Computed values

Calculations on the (001) face of Ba3Al2Si2 (barium aluminum silicide) in Immm, No. 71 with the study of adsorption in BEEF-vdW (on RPBE's structures) yield a standard deviation of the hydrogen adsorption energy over the BEEF-vdW ensemble of 0.19 eV, a standard deviation of the sulfur adsorption energy over the BEEF-vdW ensemble of 0.18 eV and a BEEF-vdW ensemble uncertainty in the adsorption energy difference between H and S of 0.13 eV.